With DFT (r2SCAN), we obtain for TiSiCSn (Pmm2) (remark: another spin order may be lower) a total magnetic moment of 1.51 μB per formula unit.